DFT results

compound, space group, case, functional, result
hexagonal MgRbCl3, P63/mmc, "neutral Mg monovacancy (V_Mg), 40-atom cell, from the pure elements", SevenNet-0 (machine-learned potential), formation energy 6.07 eV
hexagonal CuAl, P6/mmm, -1.2% uniaxial strain along [1-100], SevenNet-0 (machine-learned potential), "energy relative to the unstrained cell 0.687 meV/atom; uniaxial stress, positive in tension -1.191 GPa"
La3Pd2Au3, Cmcm, -, DFT (r2SCAN), plasma frequency 2.78 eV; rms Fermi velocity 3.74 ×10⁵ m/s; resistivity times mean free path 25.3 ×10⁻¹⁶ Ω m²; lowest plasma frequency 1.93 eV; highest plasma frequency 3.52 eV; resistivity times mean free path along best axis 16.8 ×10⁻¹⁶ Ω m²
tetragonal Pd2La2O5, P42/m, "substitutional N on the O site (N_O), site 8k at 0.2 0.59 0.24", r2SCAN with HSE06 band edges, emission width at 300 K (hole capture at charge -1) 0.41 eV
C4H4N6O7, P-1, -, r2SCAN+rVV10 shifted to the HSE06 gap, refractive index at long wavelengths 1.71; electronic permittivity 2.92; refractive index at 589 nm 1.74; birefringence at long wavelengths 0.214; birefringence at 589 nm 0.230; Abbe number 29
FePd12Sb3, P4/mmm, -, DFT (r2SCAN), states at Fermi level with spin-orbit coupling 0.45 per eV per atom
ZnGaAsS, R3m, -, r2SCAN+rVV10, density 4.78 g/cm³; cohesive energy 3.38 eV/atom
monoclinic InAu6Zr2, C2/m, -, DFT (r2SCAN), bulk modulus 144 GPa